DFT results

crystal	system	method	result
stannite CuZn2GaS4	valence-band holes	r²SCAN + spin-orbit coupling	peak τ-scaled power factor σS²/τ at 300 K 19 ×10¹⁰ W/(m K² s); peak τ-scaled power factor σS²/τ at 600 K 46 ×10¹⁰ W/(m K² s); peak τ-scaled power factor σS²/τ at 900 K 58 ×10¹⁰ W/(m K² s)
Nb5Te4(110)/hexagonal La(0001) stack	-	r²SCAN+rVV10	work per unit area to separate the interface into two free surfaces 1.55 J/m²; shortest distance across the interface 3.10 Å; work function difference (Nb5Te4 minus La) 0.604 eV